First-principles data

1. C9H7N3 (P-1): r2SCAN+rVV10 energy above the hull (EAH) 297 meV/atom, crystal binding energy relative to isolated atoms 5.16 eV/atom, ρ 1.36 g/cm^3
2. ordered Mg0.25Hg0.25Cd0.5S (I-42m), electrons in the conduction band: HSE06 with spin–orbit coupling thermopower at 900 K for a doping level of 1e+18 cm⁻³ -432 μV/K, thermopower at 900 K for a doping level of 1e+19 cm⁻³ -241 μV/K, thermopower at 900 K for a doping level of 1e+20 cm⁻³ -89 μV/K
3. GeMgO8P2 (C2/m): HSE06+BSE ground-state direct-exciton binding energy 0.826 eV, refractive index n at 589 nm with electron-hole interaction 1.783
4. Ge4IrRh (C2/c): r²SCAN product of resistivity and electron mean free path along the least favourable axis 12.4 ×10⁻¹⁶ Ω m²
5. ordered CsSb0.5As0.5 (Imm2): r2SCAN+rVV10 m_h* (∥ c) 1.6 m0, a-axis hole mass m_h,a 2.0 m0, hole effective mass along b 3.2 m0
6. Pb3Ge3Si2 (Pmm2): GGA-PBEsol D(E) averaged from about 0.2 eV below to about 0.2 eV above E_F 0.156 states/eV per atom, G_H 20.25 GPa, Young's modulus (Voigt–Reuss–Hill average) 53.39 GPa, VRH Poisson's ratio 0.318, polycrystalline longitudinal elastic wave velocity v_l 3.399 km s⁻¹, S-wave velocity of the polycrystalline material 1.754 km s⁻¹
7. AuCa2Ge3Zn4 (P-4m2): r²SCAN main component V_zz of the EFG tensor at Ca -1.06 ×10²¹ V/m², calcium electric field gradient (EFG) asymmetry parameter 0.69, modulus of the calcium nuclear quadrupole coupling e²Qq/h 1.04 MHz, max. NQR freq. (Ca) 0.212 MHz
8. Cs2I6Pd (I4/mmm): HSE calculated minimum direct energy gap 1.29 eV, calculated E_gap with SO coupling 0.78 eV, calculated min. direct gap (incl. SOC) 1.18 eV
9. spinel cadmium selenochromite (Fd-3m), at 300 K: r²SCAN percentage ratio of third-order to harmonic forces under classical thermal sampling 17, four-phonon share of heat-carrying phonon scattering in per cent 6, percentage of κ_lat carried by phonon coherences 3
10. ML hafnium disulfide contacted by PdBi2: r2SCAN+rVV10 work of separation without relaxation 0.412 J m-2, interlayer distance 3.25 Å, work function Φ of the contact 3.80 eV, VL shift on addition of the two-dimensional layer 1.28 eV
11. Ca2OSe (R-3m): r²SCAN net magnetization 0.00 Bohr magnetons per atom
12. NbRhAs (Pnma): r²SCAN g(E_F) 0.60 per eV per atom
13. Ag2Mn3O14P4 (P-1): r2SCAN+U elastic constant C45 -7.3 GPa, elastic constant C46 4.2 GPa, elastic constant C56 8.3 GPa
14. BiS6Sb3 (P21/m), positive charge carriers (holes): r2SCAN with spin–orbit coupling (remark: The undoped crystal's own electrons and holes change the coefficient by 10 μV/K or more up to 10¹⁹ per cm³ at 900 K, and the second set's often at heavier doping and lower temperature too. Those values hang on the gap, and on giving electrons and holes the same relaxation time. r2SCAN usually makes a gap too narrow. HSE06 gives these bands a gap of 1.24 eV) thermopower at room temperature for a doping level of 1e+18 cm⁻³ 607 μV/K, thermopower at room temperature for a doping level of 1e+19 cm⁻³ 409 μV/K, thermopower at room temperature for a doping level of 1e+20 cm⁻³ 214 μV/K, thermopower at room temperature for a doping level of 1e+21 cm⁻³ 25 μV/K
15. CaP2Sr2 (Ibam), O-for-P substitution (O_P), in the growth that favours it most: r2SCAN+rVV10 with HSE06 band edges formation energy for E_F in the middle of the band gap 1.89 eV
16. MgO6TeTi (P-31c): r²SCAN 298 K rms displacement ⟨u_c²⟩^(1/2) of magnesium atoms 0.082 Å, u_rms of Mg perpendicular to c at 298 K 0.087 Å, 298 K rms displacement ⟨u_c²⟩^(1/2) of titanium atoms 0.093 Å, u_rms of Ti perpendicular to c at 298 K 0.063 Å, 298 K rms displacement ⟨u_c²⟩^(1/2) of tellurium atoms 0.067 Å, u_rms of Te perpendicular to c at 298 K 0.057 Å